Crystal, Symmetry, Method, Remark, Result
TiNb2C2, C2/c, PET-MAD-S 1.6 (machine-learned potential), without LO-TO splitting, highest zone-center phonon 636 cm⁻¹
C20H24CuN2O4, P-1, r2SCAN+rVV10 shifted to the HSE06 gap, -, refractive index at 589 nm (at 61° from a) 1.54; refractive index at 589 nm (at 30° from b) 1.84; refractive index at 589 nm (at 32° from a) 1.88